Calculated properties

DFT-r2SCAN gives Cu₄AuZn₈ intermetallic (I4/mmm) a DOS at EF of 0.18 per eV per atom.

r2SCAN+rVV10 gives SbXeF₇ (P2₁/c) an E_hull of 0.0 meV/atom, a crystal binding energy relative to isolated atoms of 2.89 eV atom⁻¹, a density of 4.24 g cm⁻³ and a formation energy per atom including spin-orbit coupling of -1.898 eV atom⁻¹.

DFT-r2SCAN predicts that Sc₃CuGe₃ (scandium copper germanide) (C2/m) (remark: metallic, and in good metals electrons carry most of the heat) has a B/G of 1.58, a longitudinal speed of sound of 5.85 km/s, a S-wave velocity VS of 3.42 km/s, a Debye-averaged speed of sound of 3.80 km/s, a θ_Debye of 432 K and a minimum lattice contribution to the thermal conductivity of 1.0 W/(m·K).

DFT-r2SCAN gives EuClF (P4/nmm) a centroid of the Eu-projected phonon DOS of 99 cm-1, a centroid of the Cl-projected phonon DOS of 157 cm-1 and a centroid of the F-projected phonon DOS of 257 cm-1.

PET-OMAD-S+D3(BJ) (machine-learned potential) gives SrTl₂O₂ (strontium thallium oxide) (R3̄m) a lowest zone-centre optic mode frequency (negative when imaginary) of 41.94 cm-1, a lattice thermal conductivity (κxx + κyy + κzz)/3 at room temperature of 2.839 W/(m·K), a 300 K lattice thermal conductivity (LTC) transverse to the c axis of 3.598 W/(m·K), a lattice thermal conductivity in the c direction at room temperature of 1.322 W/(m·K) and a mean κ_lat of the monoisotopic crystal at room temperature of 2.846 W/(m·K).

r2SCAN+rVV10 predicts that Sr3SbAs (Pmmn) has a V/N of 35.1 Å³ per atom.

r2SCAN + spin-orbit coupling predicts that holes in layered LiRhO2 (R-3m) has a thermoelectric power (TEP) at 600 K with doping of 1e+18 per cubic centimetre of 867 μV K⁻¹, a thermoelectric power (TEP) at 600 K with doping of 1e+19 per cubic centimetre of 669 μV K⁻¹, a thermoelectric power (TEP) at 600 K with doping of 1e+20 per cubic centimetre of 470 μV K⁻¹ and a thermoelectric power (TEP) at 600 K with doping of 1e+21 per cubic centimetre of 273 μV K⁻¹.

PBEsol+D3(BJ) gives LiNbO3-type ZnSnO3 (R3c) (+2.25% uniaxial strain along [0001]) an E(ε) − E(0) of 3.043 meV/atom and a uniaxial normal stress (compression negative) of 4.149 GPa.

DFT-r2SCAN predicts that La₄Cu₆MnS₁₀ (lanthanum copper manganese sulfide) (P1̄) has a root-mean-square displacement of lanthanum atoms along a at 298 K of 0.089 Å, a root-mean-square displacement of lanthanum atoms along b at 298 K of 0.080 Å, an rms displacement of La along c at 298 K of 0.092 Å, a root-mean-square displacement of copper atoms along a at 298 K of 0.121 Å, a root-mean-square displacement of copper atoms along b at 298 K of 0.127 Å and an rms displacement of Cu along c at 298 K of 0.127 Å.

r2SCAN+U gives CeGaSn2Cl8 (P-1) a total magnetic moment per atom of 0.08 μB per atom.

DFT-r2SCAN predicts that CuZnW₂O₈ (copper zinc tungsten oxide) (P1) (at T = 300 K) has a median free path ℓ of the phonons that carry heat of 24 nm, a median group velocity of heat-carrying phonons of 2.5 km/s and a median phonon scattering time for heat-carrying modes of 8.5 ps.

DFT-r2SCAN gives Tl₃ScCr₂Se₆ (thallium scandium chromium selenide) (C2/m) an absolute value of the nuclear quadrupole coupling constant of chromium of 1.22 MHz and a highest pure quadrupole resonance frequency of chromium of 0.612 MHz.

DFT-PBEsol predicts that a neutral As self-interstitial (Asᵢ) in CsZnAs (cesium zinc arsenide) (P6̄m2) (36-atom supercell, elemental reference states) has a defect formation enthalpy ΔHf of 1.32 eV.

DFT-r2SCAN gives Tm4BS3 (R-3m) an E_f of -1.77 eV atom⁻¹.

DFT-PBEsol predicts that the (010) surface of Li2PbGeS3Se (Cm) (13.8 Å film) has an E_vac − E_CBM of 3.16 eV.

r2SCAN+rVV10 gives Ba₂YPuS₆ (barium yttrium plutonium sulfide) (P2₁/c) an EFG Vzz (Ba) of -4.32 ×10²¹ V/m², an EFG asymmetry (Ba) of 0.36, an absolute value of the nuclear quadrupole coupling constant of barium of 24.6 MHz, a highest pure quadrupole resonance frequency of barium of 12.6 MHz, an EFG Vzz (Y) of 1.00 ×10²¹ V/m² and an EFG asymmetry (Y) of 0.56.

PBEsol+DMFT at 600 K with a fixed double counting gives Ni₇As (nickel arsenide) (Fm3̄m) a magnetic-ion contribution to the states at the poorer edge of the DMFT gap (0 if there is no gap or a wide band sets it) of 0.00 %.

DFT-HSE06 predicts that a neutral Au-on-Al antisite (Au_Al) in Pd₄Au₃Al intermetallic (I4/mmm) (32-atom supercell, elemental reference states) (remark: doubtful: it includes the strain energy of another functional's geometry) has a defect formation enthalpy ΔHf of 2.56 eV.

DFT-r2SCAN gives ZrCuSi₂ (zirconium copper silicide) (I4/mmm) a plasma frequency of 4.20 eV, an rms electron group velocity at EF of 5.99 ×10⁵ m/s, a resistivity–mean free path product (ρλ) of 18.4 ×10⁻¹⁶ Ω m², a minimum unscreened plasma frequency of 2.87 eV, a plasma frequency along the direction where it is highest of 4.73 eV and a resistivity scaling figure of merit ρλ for the best axis of 15.5 ×10⁻¹⁶ Ω m².

DFT-HSE06 predicts that Ba₂MgTeS₂ (Pnma) has a calculated electronic band gap of 2.47 eV.

DFT-HSE06 gives the (10-10) surface of ZnO (P63mc) (ending in Zn2O2 over Zn3O3, from the bulk band edges) an E_vac − E_CBM of 4.52 eV. In experiments on ZnO (wurtzite, P63mc), the surface electron affinity is 4.35 eV.

r2SCAN+rVV10 with HSE06 band edges predicts that P63/mmc Ti2AlC(0001) on Pmn21 Cu2HgSiS4(010) (remark: this method failed a lab check: a barrier's change between two metals on one substrate) has a ΦBn of 0.59 eV and a ΦBp of 1.05 eV.

r2SCAN+U gives Ti₂O₃F (Pnnm) a dE_g/dP of -10.8 meV/GPa, a calculated hydrostatic deformation potential of the gap (dE_g/dlnV) of 2.34 eV, a calculated aV (lowest direct gap) of 1.38 eV, a d(log moment)/d(log volume) of 1.60 and a bulk modulus of 216 GPa.

HSE06 + spin-orbit coupling gives n-type carriers in vanadium dioxyfluoride (VO₂F) (Pnma) a maximum S²σ/τ at room temperature of 11 ×10¹⁰ W/(m K² s), a maximum S²σ/τ at 600 K of 19 ×10¹⁰ W/(m K² s) and a maximum S²σ/τ at 900 K of 18 ×10¹⁰ W/(m K² s).